{"formula": "cesium magnesium beryllium bromide (CsMgBeBr₅)", "sg": "P1", "xc": "hybrid DFT (HSE06)", "lowest zone-centre optic mode frequency (negative when imaginary) [cm⁻¹]": 24.79}